Calculated properties

Calculations on In–Ge–Se glass (14 at.% In, 40 at.% Ge and 46 at.% Se) with r²SCAN+rVV10 (remark: a learned potential made the glass; its conductivities tend to be high) yield a Cahill-Pohl minimum thermal conductivity at 300 K of 0.40 W/(m·K), a Cahill-Pohl lower limit to the thermal conductivity at high T of 0.41 W/(m·K), a longitudinal acoustic (LA) sound velocity v_LA of 3.11 km/s and a transverse elastic wave velocity of 1.72 km/s.

With r²SCAN+rVV10, we obtain for Si₀.₇₁Al₀.₂₃B₀.₀₆Ox glass (remark: a learned potential made the glass) a Cahill-Pohl minimum thermal conductivity at 300 K of 1.1 W/(m·K), a Cahill-Pohl lower limit to the thermal conductivity at high T of 1.2 W/(m·K), a longitudinal acoustic (LA) sound velocity v_LA of 5.94 km/s and a transverse elastic wave velocity of 3.59 km/s.

Calculations on CH glass (atomic ratio C:H = 61:39, 1.629 g/cc) with r²SCAN+rVV10 (remark: a learned potential made the glass) yield a Cahill-Pohl minimum thermal conductivity at 300 K of 1.7 W/(m·K), a Cahill-Pohl lower limit to the thermal conductivity at high T of 2.3 W/(m·K), a longitudinal acoustic (LA) sound velocity v_LA of 7.75 km/s and a transverse elastic wave velocity of 4.30 km/s.

With r²SCAN+rVV10, we obtain for BH glass (atomic ratio B:H = 56:44, 1.771 g/cc) (remark: a learned potential made the glass; the glass is under strong stress) a Cahill-Pohl minimum thermal conductivity at 300 K of 2.0 W/(m·K), a Cahill-Pohl lower limit to the thermal conductivity at high T of 3.6 W/(m·K), a longitudinal acoustic (LA) sound velocity v_LA of 10.2 km/s and a transverse elastic wave velocity of 5.61 km/s.

With r²SCAN+rVV10, we obtain for Ge–Se–S glass (7 at.% Ge, 68 at.% Se and 25 at.% S) (remark: a learned potential made the glass; its conductivities tend to be high) a Cahill-Pohl minimum thermal conductivity at 300 K of 0.24 W/(m·K), a Cahill-Pohl lower limit to the thermal conductivity at high T of 0.24 W/(m·K), a longitudinal acoustic (LA) sound velocity v_LA of 2.05 km/s and a transverse elastic wave velocity of 1.08 km/s.

With r²SCAN+rVV10, we obtain for Bi₀.₄Ta₀.₁₂Te₀.₄₈Ox glass (remark: a learned potential made the glass) a Cahill-Pohl minimum thermal conductivity at 300 K of 0.54 W/(m·K), a Cahill-Pohl lower limit to the thermal conductivity at high T of 0.56 W/(m·K), a longitudinal acoustic (LA) sound velocity v_LA of 3.02 km/s and a transverse elastic wave velocity of 1.66 km/s.

Calculations on amorphous Ta46Ti38Ge16 oxide with r²SCAN+rVV10 (remark: a learned potential made the glass) yield a Cahill-Pohl minimum thermal conductivity at 300 K of 0.86 W/(m·K), a Cahill-Pohl lower limit to the thermal conductivity at high T of 0.95 W/(m·K), a longitudinal acoustic (LA) sound velocity v_LA of 4.55 km/s and a transverse elastic wave velocity of 2.49 km/s.

Calculations on glassy Si0.418C0.582:H (9 at.% H, 2.538 g/cc) with r²SCAN+rVV10 (remark: a learned potential made the glass) yield a Cahill-Pohl minimum thermal conductivity at 300 K of 1.6 W/(m·K), a Cahill-Pohl lower limit to the thermal conductivity at high T of 2.5 W/(m·K), a longitudinal acoustic (LA) sound velocity v_LA of 10.1 km/s and a transverse elastic wave velocity of 6.27 km/s.